Simulation summary

compound; symmetry; case; theory; remark; result
orthorhombic Ag2S3 (silver sulfide); Fdd2, No. 43; Bi_S; the study of a defect (r²SCAN+rVV10, against HSE06's band edges); -; energy of formation of the defect with the Fermi energy at the gap centre, in the growth limit that favours it 0.37 eV
trigonal Zr3C2 (zirconium carbide); P-3m1, No. 164; +0.75% biaxial strain parallel to (11-20); hybrid DFT (HSE06); -; volume 15.7 A^3/atom
orthorhombic LaSeCl; Pnma, No. 62; -; r²SCAN+rVV10; -; K0 71 GPa
Ta3B4; Immm; -; DFT (r2SCAN); -; "distance between nearest boron atoms 1.80 Å; shortest Ta–B bond length 2.36 Å"
monoclinic CaGa4O7 (calcium gallium oxide); C2/c, No. 15; Ru_Ga (site 2 of 2), 1 out of 16; hybrid DFT (HSE06); -; "lattice parameter a 13.16 Å; b 9.127 Å; lattice parameter c 5.661 Å; ⟨d⟩ from the doped site to its 4 NNs 1.950 Å; relative change in volume per atom 0.791 %"
trigonal Ba2NiPtO6 (barium nickel platinum oxide); P-3m1, No. 164; conduction electrons; r²SCAN+U + spin-orbit coupling; The undoped crystal's own electrons and holes change the coefficient by 10 μV/K or more up to 10¹⁸ per cm³ at 900 K, and the second set's often at heavier doping and lower temperature too. Those values hang on the gap, and on giving electrons and holes the same relaxation time. HSE06 gives these bands a gap of 2.47 eV; "peak thermoelectric power factor per relaxation time at 300 K 14 ×10¹⁰ W/(m K² s); peak thermoelectric power factor per relaxation time at 600 K 25 ×10¹⁰ W/(m K² s); peak thermoelectric power factor per relaxation time at 900 K 31 ×10¹⁰ W/(m K² s)"
tetragonal Sc2ZrAu2 intermetallic; P4/mbm, No. 127; -; DFT (r2SCAN); -; "hyperbolic spectral bandwidth Δ(ħω) 0.00 eV; mean ε2 over 800–2500 nm (interband only, no Drude term) 49"
monoclinic SrNb2O6 (strontium niobium oxide); C2/m, No. 12; calculated at 300 K; DFT (r2SCAN); -; "median vg (heat carriers, highest-κ direction) 2.5 km s⁻¹; median heat-carrier lifetime in the most thermally conductive direction 5.6 ps"